Computed values

r2SCAN run on Cr7Al2 (P-3m1) finished: V/N = 11.9 Å³ per atom